Simulation summary

Ir2In3 [P-3m1, trigonal]; PET-OMAD-S (machine-learned potential); stiffness matrix element C44: 46.67 GPa; Poisson's ratio (Hill): 0.337; v_L (polycrystal): 4.078 km s⁻¹; transverse sound velocity v_t of the polycrystalline aggregate: 2.022 km s⁻¹; Debye characteristic temperature from elastic data: 252.3 K
Cs2KLaCl6 [P21/c]; r2SCAN+rVV10; Bader volume averaged over Cs sites: 40.1 Å3; Bader volume averaged over K sites: 20.4 Å3; Bader volume averaged over La sites: 20.5 Å3; Bader volume averaged over Cl sites: 38.1 Å3
ZnMnTi2O6 [R3], (0001) surface; r2SCAN; γ_surf: 0.81 J/m²
SrCaSn (001) [Pnma] on a KLaS2 (10-11) [R-3m] substrate; r2SCAN+rVV10; work of separation: 0.72 J/m²; closest atomic contact across the interface: 2.77 Å; interfacial dipole energy: 0.58 eV
Sr3BiN [P63/mmc, hexagonal]; r2SCAN+rVV10; first-neighbor distance r(Sr–N): 2.51 Å; first-neighbor distance r(Sr–Bi): 3.64 Å
BeO [Pm-3n]; r2SCAN; ratio of bulk modulus to shear modulus: 1.85; longitudinal sound velocity: 11.2 km s⁻¹; shear-wave speed c_s: 6.26 km s⁻¹; mean sound velocity v_m: 6.97 km s⁻¹; characteristic Debye temperature Θ: 1023 K; minimal lattice thermal conductivity (k_min): 3.2 W/(m·K) [measured: BeO (P63mc): longitudinal speed of sound 11.5 km/s (ceramic, Thermalox grade, sample density 2.84 g/cm3), transverse speed of sound 7.11 km/s (isotropic average), Debye temperature 1200 K (calorimetric, from low-temperature specific heat)]
CaLaY4 [C2/m]; r2SCAN; elastic constant C11: 71.3 GPa; elastic constant C12: 14.3 GPa; elastic constant C13: 11.2 GPa; elastic constant C22: 63.3 GPa; elastic constant C23: 22.5 GPa; elastic constant C33: 63.6 GPa
LaRu2Si2N [I4/mmm, tetragonal], Ge_Si defect, 25% Ge; optB86b-vdW; DOS within ~0.4 eV of E_F: 0.405 states/eV per atom